DFT results

crystal; symmetry; theory; volume of the conventional unit cell (hexagonal axes) [Å³]; number of formula units Z; volume per atom [Å³]
Bi₄AlGa₃; #160; PET-OMAD-S (machine-learned potential); 762.2; 3; 31.76